DFT results

| Formula | Space group | System | Method | Remark | Result |
|---|---|---|---|---|---|
| Ba₄O₃ | P4̄3m, #215 | n-type carriers | HSE06+SOC | - | Seebeck coefficient at 300 K and a carrier concentration of 1e+18 cm⁻³ -554 μV K⁻¹; Seebeck coefficient at 300 K and a carrier concentration of 1e+19 cm⁻³ -357 μV K⁻¹; Seebeck coefficient at 300 K and a carrier concentration of 1e+20 cm⁻³ -168 μV K⁻¹; Seebeck coefficient at 300 K and a carrier concentration of 1e+21 cm⁻³ -39 μV K⁻¹ |
| CdSiF₆ | R3̄, #148 | in the unit cell of HgSiF₆ | HLE16 | - | direction-averaged optical dielectric constant 1.847; long-wavelength index of refraction (isotropic average) 1.359; optical birefringence (extraordinary minus ordinary) 0.009 |
| orthorhombic BeSiN2 | Pna21 | Ir substituting for Be, 1 in 8 | HISS | - | calculated largest gap near E_F 2.745 eV; calculated HOMO-LUMO energy gap ΔE_HL 2.745 eV; net spin magnetization integrated over the cell 3 Bohr magnetons; largest local magnetic moment (spin contribution) 1.536 Bohr magnetons |
| RhNi₄Nb (111) | F4̄3m, #216 | Rh termination above Ni | r2SCAN | - | E_vac − E_F 4.9 eV |
| V₂ULi₂Se₆ | C2/m, #12 | - | HSE06 | - | calculated smallest direct gap 1.52 eV |
| Cs₂Se₂O₇ | C2/c, #15 | - | r2SCAN | - | ΔH_f -1.2 eV per atom |
| Pr₃Rb₃P₄S₁₆ | P1̄, #2 | hole self-trapping | r²SCAN+rVV10 | - | self-trapping energy E_ST 0.24 eV; E_t − E_v 0.91 eV; lattice distortion energy 0.67 eV |
| BiSbTe₃ | P2/m, #10 | Se interstitial defect (Seᵢ) | r²SCAN+rVV10, against HSE06's band edges | - | ionization energy of the deepest defect level, measured from the nearer band edge 0.15 eV |
| Co₃YP₂ (011) | Pmmn, #59 | CoP termination above Co | r2SCAN | - | average surface stress (f_xx + f_yy)/2 (positive in tension) 1.6 N/m |
| Cu₂PS₃ | Imm2, #44 | - | r2SCAN | - | second-order elastic constant C44 52.5 GPa; second-order elastic constant C55 27.4 GPa; second-order elastic constant C66 26.5 GPa |
| HgBeS₂ | Pmc2₁, #26 | - | PBEsol | - | lowest optical-branch frequency at the BZ center (negative for an imaginary mode) 30.51 1/cm |
| Zn₁₅Ni₂Ca₂ | R3̄m, #166 | - | r2SCAN | - | average volume of calcium atoms by Bader partitioning 13.8 Å3; average volume of nickel atoms by Bader partitioning 14.6 Å3; average volume of zinc atoms by Bader partitioning 15.6 Å3 |
| Pt₂LaSrP₂ | P6₃/mmc, #194 | - | r2SCAN | - | mean ε2 over 800–2500 nm (interband only, no Drude term) 18 |
| CoRu4Ir4 | I4/mmm | - | r2SCAN | - | mean Bader charge on cobalt atoms 0.40 e; mean Bader charge on ruthenium atoms 0.19 e; mean Bader charge on iridium atoms -0.29 e |
| CaC₂O₄ (calcium ethanedioate) | Pmna, #53 | (001) facet, CaO termination above 2 O | r2SCAN | - | γ_surf 0.5 J/m^2 |
| Ga₃AuPt₂Mg₃ | P6̄2m, #189 | - | LDA | - | calculated E_gap 0.0 eV |
| Rh₂TiTa | P4/mmm, #123 | - | PET-OMat-S (machine-learned potential) | without LO-TO splitting | highest phonon wavenumber at q = 0 (without LO–TO splitting) 201 1/cm |
| ErY3S6 | R-3 | - | r²SCAN+rVV10 shifted to the HSE06 gap | - | index of refraction at 589 nm for light polarized perpendicular to the c-axis 2.45; RI at 589 nm (along c) 2.41 |
| PuCe₂N₂Te₂ | C2/m, #12 | - | r2SCAN | - | modulus of the Ce atomic spin moment with SO coupling 0.74 Bohr magnetons; modulus of the Pu atomic spin moment with SO coupling 3.66 Bohr magnetons; total spin magnetization with SOC 5.82 μB per formula unit |
| PdYBC | P4/nmm, #129 | - | r2SCAN | - | 400–700 nm absorption cross section per volume of a sphere in water in the small-particle limit 13 μm²/μm³; 700–1350 nm absorption cross section per volume of a sphere in water in the small-particle limit 8.7 μm²/μm³ |
| Cs₁₂S₃I₅ | P6̄2m, #189 | - | r²SCAN+rVV10 | - | net magnetization 0.0 μB/atom |
| B2 WMo | Pm-3m | - | the bands' velocities (r²SCAN, with PBEsol's spin-orbit correction) | - | Drude plasma energy at the r2SCAN level, with any correction for the spin-orbit interaction 6.92 eV |
| SnSc₂O₅ | P2₁/c, #14 | - | r²SCAN+rVV10 | - | ΔH_f -3.1 eV per atom |
| Sr₂GePtO₆ | Fm3̄m, #225 | - | rSCAN | - | cell volume per atom 12 Å^3/atom |
| TiPoO4 | P2/c | - | r²SCANh | - | electronic contribution to the dielectric constant 6.64; wavenumber of the lowest optical phonon at the Γ point 46 1/cm; highest zone-centre vibrational frequency including the LO shift 747 1/cm |
| Zn₄Ba₂Si₃GeO₁₄ | Pm, #6 | - | r2SCAN | - | lattice parameter a 7.612 Å; unit-cell parameter b 6.648 Å; lattice parameter c 7.653 Å; density 4.429 g/cm3; mean nearest-neighbour distance 1.783 Å; interaxial angle β in the conventional cell 117.4 ° |
| CuAl2-type NiTa₂ | - | Ga substituting for Ni (GaNi), 1/8 substitution | r2SCAN | - | ΔE_sub 0.1 eV |
| Sr6Bi2O11 | P1 | - | r2SCAN | signs depend on the cell's orientation | piezoelectric polarisation per unit strain, e31 0.01 C/m2; piezoelectric polarisation per unit strain, e32 0.00 C/m2; piezoelectric polarisation per unit strain, e33 -0.03 C/m2; piezoelectric polarisation per unit strain, e34 -0.01 C/m2; piezoelectric polarisation per unit strain, e35 0.04 C/m2; piezoelectric polarisation per unit strain, e36 -0.01 C/m2 |
| NaCuInBr6 | C2 | - | r²SCAN+rVV10 | - | cell volume per atom 28 Å^3/atom |
| NbHf | Imma, #74 | - | r2SCAN | - | R at λ = 450 nm 50 %; R at λ = 550 nm 51 %; R at λ = 633 nm 58 %; R at λ = 650 nm 59 % |
| L21 AlFeNi₂ | - | - | PBEsol | - | net magnetization 0.8 μB/atom |
| In₂(C₂O₄)(SeO₃)₂·4H₂O | P1̄, #2 | - | r²SCAN+rVV10 | - | cell volume per atom 11 Å^3/atom |